wurtzite CdSe | DFT-PBE | unit cell volume 118.5 Å³ | number of atoms in the cell 4 | volume per atom 29.62 Å³
monoclinic Mg2 Pb1 Ti1 (C2/m) | DFT-PBEsol | unit-cell volume (8 atoms) 161.7 Å³